DFT results

Ta3Tc (space group P4/mmm, tetragonal), element: Tc / r2SCAN, harmonic / r2SCAN first phonon gap ω_top/ω_bottom (no gap = 1) 1 / ZPVE (r²SCAN) 29.4 meV atom⁻¹ / lattice vibrational entropy (r2SCAN, T = 298 K) 134.4 J/(mol K) / centroid of the Tc-projected phonon DOS calculated with r2SCAN 201 cm⁻¹ / mean force constant of Tc (r2SCAN) 240 N/m / RMS displacement of Tc along one axis at 0 K (r2SCAN) 0.0304 Å
CaAl2Si2-type BaMg2As2 / r2SCAN, harmonic / r2SCAN first phonon gap ω_top/ω_bottom (no gap = 1) 1.13 / ZPVE (r²SCAN) 30.8 meV atom⁻¹ / lattice vibrational entropy (r2SCAN, T = 298 K) 170.5 J/(mol K)
La2Ru (space group Pnma, orthorhombic) / r2SCAN, harmonic / r2SCAN first phonon gap ω_top/ω_bottom (no gap = 1) 1 / ZPVE (r²SCAN) 16.8 meV atom⁻¹ / lattice vibrational entropy (r2SCAN, T = 298 K) 144.3 J/(mol K)
Y5Se3 (space group Pnma, orthorhombic) / r2SCAN, harmonic / r2SCAN first phonon gap ω_top/ω_bottom (no gap = 1) 1.06 / ZPVE (r²SCAN) 23.6 meV atom⁻¹ / lattice vibrational entropy (r2SCAN, T = 298 K) 318.4 J/(mol K)
La2ScAlO6 (space group R-3) / r2SCAN, harmonic / r2SCAN first phonon gap ω_top/ω_bottom (no gap = 1) 1.08 / ZPVE (r²SCAN) 63.7 meV atom⁻¹ / lattice vibrational entropy (r2SCAN, T = 298 K) 203 J/(mol K)
Ca8Pt7CF48 (space group R-3, rhombohedral) / r2SCAN, harmonic / r2SCAN first phonon gap ω_top/ω_bottom (no gap = 1) 1.29 / ZPVE (r²SCAN) 55.0 meV atom⁻¹ / lattice vibrational entropy (r2SCAN, T = 298 K) 1645 J/(mol K)
Pt4HgZn3 (space group P4/mmm, tetragonal) / r2SCAN, harmonic / r2SCAN first phonon gap ω_top/ω_bottom (no gap = 1) 1 / ZPVE (r²SCAN) 23.1 meV atom⁻¹ / lattice vibrational entropy (r2SCAN, T = 298 K) 325.6 J/(mol K)
Fe6GeB2 (space group C2/m, monoclinic) / r2SCAN, harmonic / r2SCAN first phonon gap ω_top/ω_bottom (no gap = 1) 1.42 / ZPVE (r²SCAN) 55.7 meV atom⁻¹ / lattice vibrational entropy (r2SCAN, T = 298 K) 201.6 J/(mol K)
CaB2O4 (space group P21/c, monoclinic) / r2SCAN, harmonic / r2SCAN first phonon gap ω_top/ω_bottom (no gap = 1) 1 / ZPVE (r²SCAN) 110.0 meV atom⁻¹ / lattice vibrational entropy (r2SCAN, T = 298 K) 76.3 J/(mol K) [experiment: CaB2O4 (orthorhombic): standard entropy = 105 J/(mol K) (298 K)]
CaIr2Si2 (space group I4/mmm, tetragonal) / r2SCAN, harmonic / r2SCAN first phonon gap ω_top/ω_bottom (no gap = 1) 1.6 / ZPVE (r²SCAN) 43.8 meV atom⁻¹ / lattice vibrational entropy (r2SCAN, T = 298 K) 133.5 J/(mol K)
K2MgGeTe4 (space group I-42m, tetragonal), element: K / r2SCAN+rVV10, harmonic / r2SCAN first phonon gap ω_top/ω_bottom (no gap = 1) 1.37 / ZPVE (r²SCAN) 22.4 meV atom⁻¹ / lattice vibrational entropy (r2SCAN, T = 298 K) 344.8 J/(mol K) / centroid of the K-projected phonon DOS calculated with r2SCAN 105 cm⁻¹ / mean force constant of K (r2SCAN) 27 N/m / RMS displacement of K along one axis at 0 K (r2SCAN) 0.0673 Å
Hf2NbC2 (space group C2/c) / r2SCAN, harmonic / r2SCAN first phonon gap ω_top/ω_bottom (no gap = 1) 1.97 / ZPVE (r²SCAN) 60.9 meV atom⁻¹ / lattice vibrational entropy (r2SCAN, T = 298 K) 113.0 J/(mol K)
ScTe2 (space group P-3m1, trigonal) / r2SCAN+rVV10, harmonic / r2SCAN first phonon gap ω_top/ω_bottom (no gap = 1) 1.09 / ZPVE (r²SCAN) 23.1 meV atom⁻¹ / lattice vibrational entropy (r2SCAN, T = 298 K) 126.3 J/(mol K)
Zr3AlC2 MAX phase (space group P63/mmc, hexagonal) / r2SCAN, harmonic / r2SCAN first phonon gap ω_top/ω_bottom (no gap = 1) 1.06 / ZPVE (r²SCAN) 58.3 meV atom⁻¹ / lattice vibrational entropy (r2SCAN, T = 298 K) 130.8 J/(mol K)
Sc2Te3 (space group P21/m) / r2SCAN+rVV10, harmonic / r2SCAN first phonon gap ω_top/ω_bottom (no gap = 1) 1.17 / ZPVE (r²SCAN) 24.9 meV atom⁻¹ / lattice vibrational entropy (r2SCAN, T = 298 K) 198.0 J/(mol K)
Th2Ge (space group I4/mcm, tetragonal) / r2SCAN+rVV10, harmonic / r2SCAN first phonon gap ω_top/ω_bottom (no gap = 1) 1.07 / ZPVE (r²SCAN) 20.0 meV atom⁻¹ / lattice vibrational entropy (r2SCAN, T = 298 K) 130.8 J/(mol K)
HfRuB2 (space group Pnma, orthorhombic) / r2SCAN, harmonic / r2SCAN first phonon gap ω_top/ω_bottom (no gap = 1) 1.65 / ZPVE (r²SCAN) 70.9 meV atom⁻¹ / lattice vibrational entropy (r2SCAN, T = 298 K) 79.2 J/(mol K)
Nd4ZnSe3 (space group I4/mmm), element: Zn / r2SCAN, harmonic / r2SCAN first phonon gap ω_top/ω_bottom (no gap = 1) 1 / ZPVE (r²SCAN) 23.1 meV atom⁻¹ / lattice vibrational entropy (r2SCAN, T = 298 K) 318.4 J/(mol K) / centroid of the Zn-projected phonon DOS calculated with r2SCAN 137 cm⁻¹ / mean force constant of Zn (r2SCAN) 75 N/m / RMS displacement of Zn along one axis at 0 K (r2SCAN) 0.0455 Å
Ti8OsCu2Te (space group C2/m, monoclinic), element: Cu / r2SCAN+rVV10, harmonic / r2SCAN first phonon gap ω_top/ω_bottom (no gap = 1) 1.03 / ZPVE (r²SCAN) 35.6 meV atom⁻¹ / lattice vibrational entropy (r2SCAN, T = 298 K) 366 J/(mol K) / centroid of the Cu-projected phonon DOS calculated with r2SCAN 120 cm⁻¹ / mean force constant of Cu (r2SCAN) 63 N/m / RMS displacement of Cu along one axis at 0 K (r2SCAN) 0.0502 Å
Sr2PdGe (space group Amm2, orthorhombic) / r2SCAN, harmonic / r2SCAN first phonon gap ω_top/ω_bottom (no gap = 1) 1.09 / ZPVE (r²SCAN) 19.2 meV atom⁻¹ / lattice vibrational entropy (r2SCAN, T = 298 K) 181.2 J/(mol K)
FeB-type ZrGe / r2SCAN, harmonic / r2SCAN first phonon gap ω_top/ω_bottom (no gap = 1) 1 / ZPVE (r²SCAN) 33.0 meV atom⁻¹ / lattice vibrational entropy (r2SCAN, T = 298 K) 62.0 J/(mol K)
La8Rh5Cu (space group I-4, tetragonal) / r2SCAN, harmonic / r2SCAN first phonon gap ω_top/ω_bottom (no gap = 1) 1 / ZPVE (r²SCAN) 15.2 meV atom⁻¹ / lattice vibrational entropy (r2SCAN, T = 298 K) 701 J/(mol K)
Sc3GeN2 (space group P63/mmc), at: M / r2SCAN, harmonic / r2SCAN first phonon gap ω_top/ω_bottom (no gap = 1) 1.1 / ZPVE (r²SCAN) 58.8 meV atom⁻¹ / lattice vibrational entropy (r2SCAN, T = 298 K) 123.6 J/(mol K) / DFT-r2SCAN lowest phonon wavenumber at q = M (negative for an imaginary mode) 68 cm⁻¹
A-La2O3 / r2SCAN, harmonic / r2SCAN first phonon gap ω_top/ω_bottom (no gap = 1) 1 / ZPVE (r²SCAN) 47.0 meV atom⁻¹ / lattice vibrational entropy (r2SCAN, T = 298 K) 132.0 J/(mol K) [experiment: standard entropy = 30.6 cal/(mol K) (298 K)]
ScO (space group Pmmn, orthorhombic) / r2SCAN, harmonic / r2SCAN first phonon gap ω_top/ω_bottom (no gap = 1) 1 / ZPVE (r²SCAN) 59.2 meV atom⁻¹ / lattice vibrational entropy (r2SCAN, T = 298 K) 38.4 J/(mol K)
VSbO5 (space group C2/c, monoclinic) / r2SCAN, harmonic / r2SCAN first phonon gap ω_top/ω_bottom (no gap = 1) 1.4 / ZPVE (r²SCAN) 77.3 meV atom⁻¹ / lattice vibrational entropy (r2SCAN, T = 298 K) 128.8 J/(mol K)
PbGa4O7 (space group C2/c, monoclinic) / r2SCAN, harmonic / r2SCAN first phonon gap ω_top/ω_bottom (no gap = 1) 1.1 / ZPVE (r²SCAN) 65.4 meV atom⁻¹ / lattice vibrational entropy (r2SCAN, T = 298 K) 270 J/(mol K)
Ba3Bi4O12 (space group Im-3m, cubic) / r2SCAN, harmonic / r2SCAN first phonon gap ω_top/ω_bottom (no gap = 1) 1.09 / ZPVE (r²SCAN) 44.5 meV atom⁻¹ / lattice vibrational entropy (r2SCAN, T = 298 K) 532 J/(mol K)
Lu3Os4Si13 (space group Pm-3n) / r2SCAN, harmonic / r2SCAN first phonon gap ω_top/ω_bottom (no gap = 1) 1.12 / ZPVE (r²SCAN) 41.9 meV atom⁻¹ / lattice vibrational entropy (r2SCAN, T = 298 K) 574 J/(mol K)
Al2W3N6 (space group Cm, monoclinic) / r2SCAN, harmonic / r2SCAN first phonon gap ω_top/ω_bottom (no gap = 1) 1 / ZPVE (r²SCAN) 86.8 meV atom⁻¹ / lattice vibrational entropy (r2SCAN, T = 298 K) 143 J/(mol K)
La3Pd4Zn4 (space group Immm, orthorhombic) / r2SCAN, harmonic / r2SCAN first phonon gap ω_top/ω_bottom (no gap = 1) 1 / ZPVE (r²SCAN) 20.2 meV atom⁻¹ / lattice vibrational entropy (r2SCAN, T = 298 K) 481 J/(mol K)
Ti3SnN2 (space group P63/mmc, hexagonal) / r2SCAN, harmonic / r2SCAN first phonon gap ω_top/ω_bottom (no gap = 1) 1.49 / ZPVE (r²SCAN) 57.5 meV atom⁻¹ / lattice vibrational entropy (r2SCAN, T = 298 K) 126.0 J/(mol K)